{"compound": "Ni8PdS8", "space_group": "Fm-3m", "method": "DFT-r2SCAN", "magnetic moment per formula unit [μB]": 0.00}
{"compound": "MnPS4", "space_group": "C2/m, No. 12", "method": "rVV10", "remark": "other calculations of this phase find no net moment", "total spin moment per formula unit [μB]": 3.99}